Formula & Space group & Case & Theory & Remark & Result \\
\hline
BiCu$_2$O$_4$ & I4$_1$/a & - & DFT (r2SCAN) & - & max. atomic-sphere spin moment m$_s$ 0.55 μB; average spin splitting within 1 eV below the valence band maximum 0.056 eV; avg. spin splitting (CBM to CBM + 1 eV) 0.052 eV; E(best non-AM order) − E(best AM order) 2.2 meV per magnetic atom \\
LiBaPO$_4$ & P31c & - & DFT (r2SCAN) & - & hole effective mass m$_h$* in the (001) plane 4.5 m_0; hole effective mass along the c axis 1.6 m_0 \\
MnW gate electrode on a-Al$_2$O$_3$ & - & - & DFT (r2SCAN) & a learned potential made the glass; this method failed a lab check: effective work function on HfO₂ & metal gate effective work function 4.09 eV \\
Cu$_2$WS$_4$ & P-42m & mobile electrons & HSE06 + spin-orbit coupling & - & peak thermoelectric power factor per relaxation time at room temperature 8.6 ×10¹⁰ W/(m K² s); peak thermoelectric power factor per relaxation time at 600 K 23 ×10¹⁰ W/(m K² s); peak thermoelectric power factor per relaxation time at 900 K 35 ×10¹⁰ W/(m K² s) \\
SrCaMgAg & F-43m & - & DFT (r2SCAN) & - & B$_0$ 27 GPa \\
LiZrIrSn & F-43m & - & DFT (r2SCAN) & - & elastic stiffness constant C$_{11}$ 220 GPa; elastic stiffness constant C$_{12}$ 115 GPa; elastic stiffness constant C$_{44}$ 103 GPa \\
FeTaO4 & C2/m & - & r2SCAN+U & - & B$_0$ 188 GPa \\
PbMnCl$_6$ & C2/c & - & r2SCAN+U+rVV10 & - & E above hull 15 meV per atom; crystal density 4.04 g cm⁻³; heat of formation with spin-orbit effects included -1.092 eV per atom \\
URu2Si2 & I4/mmm, no. 139 & - & B3LYP & the same as without the splitting, since it is a metal in B3LYP & frequency of the highest optical mode at Γ with LO–TO splitting 374 cm⁻¹ \\
Rb$_2$CoPdO$_4$ & Amm2 & - & hybrid DFT (HSE06) & - & magnitude of the largest Co magnetic moment within atomic spheres 2.12 μB; magnitude of the largest O magnetic moment within atomic spheres 0.17 μB \\
BiTa$_3$(PO$_4$)$_6$ & R3 & - & DFT (r2SCAN) & - & largest linear electro-optic coefficient 0.79 pm/V; max. electro-optic FOM (n³r) 4.30 pm/V; largest n³r divided by the dielectric constant along the field 0.44 pm/V \\
Al$_{11}$O$_{15}$N & P1 & H interstitial ($\mathrm{H_{i}}$), in the growth that favours it most & r2SCAN with HSE06 band edges & further charges may be stable & charge-state +1 formation energy (E$_F$ at the VB maximum) -2.02 eV; charge-state -1 formation energy (E$_F$ at the VB maximum) 6.48 eV \\
InGa$_5$BSb$_7$ & R3m & - & PET-OMat-S+D3(BJ) (machine-learned potential) & - & lowest zone-center optical phonon frequency (negative if imaginary) 21.20 cm⁻¹ \\
Na2TlMnO4 & P2/m & - & r2SCAN+U & - & E above hull 79 meV per atom; crystal density 6.32 g cm⁻³; heat of formation with spin-orbit effects included -1.578 eV per atom \\
Cs$_3$AcO$_3$ & Imma & - & hybrid DFT (HSE06) & - & computed minimum direct band gap 2.45 eV; computed E$_g$ (with SOC) 2.23 eV; computed direct band gap with SOC 2.23 eV \\
Sn$_{15}$Os$_3$O$_{14}$ & Cm & - & DFT (r2SCAN) & - & E above hull 0.0 meV per atom; E$_{coh}$ 4.79 eV per atom; crystal density 7.80 g cm⁻³; heat of formation with spin-orbit effects included -1.242 eV per atom \\
C$_2$H$_2$N$_6$O$_4$ & P2$_1$/c & at 1.5 GPa & SevenNet-0+D3(BJ) (machine-learned potential) & - & lowest zone-center optical phonon frequency (negative if imaginary) 32.21 cm⁻¹ \\
Sc$_5$Si$_4$ & P4$_1$2$_1$2 & - & DFT (r2SCAN) & - & elongation of the Wulff shape 1; flatness of the equilibrium crystal habit 1.02; area fraction of the dominant facet family in the Wulff shape 28 %; mean surface energy of the equilibrium morphology 1.476 J m-2; formation energy of a 5 nm nanoparticle -0.610 eV per atom; sphericity (Wulff construction) 0.97 \\
Ba2SeF2 & I4/mmm & - & DFT-PBEsol & - & elastic constant C$_{33}$ 81.88 GPa; elastic constant C$_{44}$ 14.15 GPa; isotropic Poisson ratio (VRH) 0.310; longitudinal sound speed in the polycrystalline material 3.660 km/s; speed of sound (shear waves, polycrystal) 1.919 km/s; θ$_D$ from the mean sound velocity 223.1 K \\
Y$_5$Ag$_2$Sb & I4/mcm & - & DFT (r2SCAN) & - & ε″ (interband, 0.5 eV) 58; ε″ (interband, 0.75 eV) 49; ε″ (interband, 1 eV) 39; ε″ (interband, 1.25 eV) 26; ε″ (interband, 1.5 eV) 19; ε″ (interband, 2 eV) 11 \\
C$_4$H$_8$N$_4$O$_2$ & P-1 & - & r2SCAN+rVV10 & - & closest H–O contact distance 0.98 Å; closest H–N contact distance 1.01 Å; closest C–H contact distance 1.08 Å; closest C–O contact distance 1.28 Å; closest C–N contact distance 1.32 Å \\
TiNb$_3$C$_2$As$_2$ & P3m1 & - & DFT (r2SCAN) & - & number of electrons in occupied 4s states per As atom 1.5; DOS-weighted average of E − E$_F$ over occupied As 4s states -11.82 eV; number of electrons in occupied 4p states per As atom 3.6; DOS-weighted average of E − E$_F$ over occupied As 4p states -3.91 eV \\
Ca$_2$HgO$_3$ & R-3m & - & DFT (r2SCAN) & - & lowest zone-center optical phonon frequency (negative if imaginary) 93.91 cm⁻¹; average lattice thermal conductivity at room temperature 10.23 W/m-K; κ$_{ph}$(300 K) perpendicular to the c axis 9.960 W/m-K; κ$_{ph}$ ∥ c at room temperature 10.77 W/m-K; Tr(κ$_L$)/3 at room temperature with zero isotopic mass variance 10.39 W/m-K \\
GdYbAgS3 & C2/m & - & DFT (r2SCAN) & - & closest Ag–S contact distance 2.47 Å; closest Gd–S contact distance 2.76 Å; closest Yb–S contact distance 2.90 Å \\
KSbBr6 & P42/m & 121Sb Mössbauer spectrum & r2SCAN+rVV10 & - & Sb IS vs. InSb 2.64 mm/s; Sb quadrupole coupling constant -1.07 mm/s; electric field gradient V$_{zz}$ at Sb 2.44 ×10²¹ V/m²; asymmetry parameter η of the Sb EFG tensor 0.06 \\
Ce$_2$NSCl$_2$ & Pmc2$_1$ & - & hybrid DFT (HSE06) & - & magnitude of the largest Ce magnetic moment within atomic spheres 0.69 μB; magnitude of the largest N magnetic moment within atomic spheres 0.31 μB \\
ScSb$_3$Te$_6$ & P2$_1$/m & - & hybrid DFT (HSE06) & - & computed bandgap energy 0.52 eV \\
C9H3Cl3O3 & P212121 & - & r2SCAN+rVV10 & - & E above hull 213 meV per atom; E$_{coh}$ 5.28 eV per atom; crystal density 1.81 g cm⁻³ \\
V$_2$IrNi$_2$Si$_4$ & P3m1 & -1% uniaxial strain along [0001] & DFT (r2SCAN) & - & mean density of states in a window of roughly ±0.2 eV centred on E$_F$ 0.412 states/eV per atom; spin polarization P close to the Fermi level 10.91 %; maximum local spin moment 0.949 μB \\
Sc$_3$AgAu$_2$ & P-3m1 & - & DFT (r2SCAN) & - & worst-axis ρ$_{0λ}$ 13.9 ×10⁻¹⁶ Ω m² \\
Mg2RhIrSn4 & Amm2 & - & DFT (r2SCAN) & - & volume-normalized absorption cross section of a small nanosphere in water (400–700 nm) 13 μm²/μm³; volume-normalized absorption cross section of a small nanosphere in water (700–1350 nm) 5.0 μm²/μm³ \\
PrBS$_3$ & Pna2$_1$ & - & DFT (r2SCAN) & signs depend on the cell's orientation & optical-phonon contribution to the Pockels tensor element r$_{42}$ -2.49 pm/V; optical-phonon contribution to the Pockels tensor element r$_{23}$ -1.49 pm/V; optical-phonon contribution to the Pockels tensor element r$_{33}$ 0.82 pm/V; optical-phonon contribution to the Pockels tensor element r$_{51}$ -0.56 pm/V; optical-phonon contribution to the Pockels tensor element r$_{13}$ -0.47 pm/V \\